{"compound": "Ta3WAs4", "space_group": "Cc", "method": "PBEsol", "DOS near EF (about ±0.4 eV) [states/eV per atom]": 0.417, "mixing enthalpy with respect to Pnma WAs and Pnma TaAs [meV atom⁻¹]": -5.814}
{"compound": "TaWSSe3", "space_group": "P-3m1", "system": "P = 4 GPa", "method": "rVV10", "DOS near EF (about ±0.4 eV) [states/eV per atom]": 0.351}
{"compound": "ScTa5Nb3", "space_group": "Imm2", "method": "HSE06", "DOS near EF (about ±0.4 eV) [states/eV per atom]": 1.064, "mixing enthalpy with respect to I4/mmm ScNb8 and I4/mmm ScTa8 [meV atom⁻¹]": -7.557}
{"compound": "Pt4Au5", "space_group": "I4/mmm", "system": "neutral hydrogen interstitial (H_i), calculated in a cell of 27 atoms", "method": "rev-vdW-DF2", "DOS near EF (about ±0.4 eV) [states/eV per atom]": 0.718}
{"compound": "Cs2MoBr6", "space_group": "Fm-3m", "system": "Cl substituting for Br, 1 in 24", "method": "r²SCAN", "DOS near EF (about ±0.4 eV) [states/eV per atom]": 0.334, "spin polarization P close to the Fermi level [%]": 99.88, "cell spin magnetic moment [μ_B]": 8, "maximum site-projected spin moment [μ_B]": 1.625}
{"compound": "SrMg7Al5", "space_group": "Cm", "system": "neutral magnesium vacancy (V_Mg) (next to 5 Al, 8 Mg and 1 Sr), calculated in a cell of 26 atoms", "method": "PBEsol", "DOS near EF (about ±0.4 eV) [states/eV per atom]": 0.421}